Calculated properties

| Formula | Symmetry | System | Theory | Remark | Result |
|---|---|---|---|---|---|
| HfVO4 | C2/m | - | r2SCAN+U | - | elastic stiffness constant C46 -8.4 GPa |
| LaMgSi2 | I41/amd | - | DFT (r2SCAN) | - | smallest silicon–silicon separation d_min 2.33 Å; nearest-neighbour Mg–Si distance 2.80 Å; nearest-neighbour La–Si distance 3.16 Å |
| Li2AgScBr6 | R3 | - | r2SCAN+rVV10 shifted to the HSE06 gap | - | n_∞ 1.98; high-frequency dielectric constant 3.91; index of refraction at 589 nm 2.04; zero-frequency electronic birefringence Δn(0) 0.008; birefringence (λ = 589 nm) 0.013; V_d 20 |
| Mg4Rh3Ag | R-3m | - | DFT (r2SCAN) | - | Bader volume averaged over Mg sites 5.3 Å^3; Bader volume averaged over Rh sites 25.9 Å^3; Bader volume averaged over Ag sites 23.5 Å^3 |
| LiNd2HO3 | Immm | at a temperature of 300 K | DFT (r2SCAN) | - | third-order anharmonic force in classically sampled thermal configurations as a percent of the harmonic force 14; four-phonon share of heat-carrying phonon scattering in per cent 20; 100 × κ_C/(κ_P + κ_C) 7 |
| a-Ge–Te–Se (14 at.% Ge, 46 at.% Te and 40 at.% Se) | - | - | r2SCAN+rVV10 | a learned potential made the glass | density (d) 5.028 g/cm³; Young's modulus (Y) 16.748 GPa; average atomic coordination 2.370; bond length averaged over all bonds 2.571 Å; ΔE_f -0.013 eV atom⁻¹ |
| Rb3Na2LiI6 | C2/m | - | r2SCAN+rVV10 | - | Bader volume averaged over Rb sites 29.8 Å^3; Bader volume averaged over Na sites 10.5 Å^3; Bader volume averaged over Li sites 4.8 Å^3; Bader volume averaged over I sites 58.5 Å^3 |
| Mg2HfO4 | C2/m | substitutional Al on the Mg site (Al(Mg)), in the growth regime where the defect forms most readily | r2SCAN with HSE06 band edges | further charges may be stable | formation energy ΔE_f with the Fermi level at the center of the bandgap -1.48 eV |
| Fe–Cr–B metallic glass (58 at.% Fe, 32 at.% Cr and 10 at.% B) | - | - | DFT (r2SCAN) | a learned potential made the glass | harmonic heat capacity at 500 K 0.477 J/(g K); harmonic heat capacity at 600 K 0.483 J/(g K) |
| FeSO3 | R-3 | - | r2SCAN+U | - | electron DOS effective mass 31 m_e; conduction-band effective DOS at 300 K 4.3e+21 per cm³; energy separation to the next conduction band of the same spin 0.00 eV; m_h 32 m_e; density-of-states mass m_d* for holes 20 m_e; effective density of states in the valence band at 300 K 2.2e+21 per cm³ |
| NdDy2In3Se6 | C2/m | - | r2SCAN+rVV10 | - | nearest-neighbour Dy–Se distance 2.86 Å; nearest-neighbour Nd–Se distance 2.94 Å; nearest-neighbour In–Se distance 3.21 Å |
| InGeF3 | P21 | - | r2SCAN+rVV10 | - | m_e* 0.53 m_e |